DFT results

barium strontium calcium oxide BaSr2CaO4 [Cmmm], -1.6% biaxial strain in the (001) plane / DFT-r2SCAN / static dielectric constant: 20